First-principles data

VRh6Sb (P4/mmm)
functional: r²SCAN
magnitude of C<sub>Q</sub>(Sb): 87.3 MHz
max. NQR freq. (Sb): 26.2 MHz